Calculated properties

| compound | symmetry | system | method | remark | result |
|---|---|---|---|---|---|
| diamond cubic Si | Fd-3m | Sb on Si's site next to interstitial F | hybrid DFT (HSE06) | shallow levels aren't counted | most positive stable charge state 2 e; most negative stable charge state 0 e |
| zinc-blende GaAs | F-43m | O on As's site | hybrid DFT (HSE06) | shallow levels aren't counted | most positive stable charge state 1 e |